Simulation summary

When the C-polar 3C-SiC(111) surface with CCH, CN and H coverages of 1/3 ML each at a strain of +2.6% is calculated with HSE, the vacuum level relative to the conduction band minimum is 5.49 eV.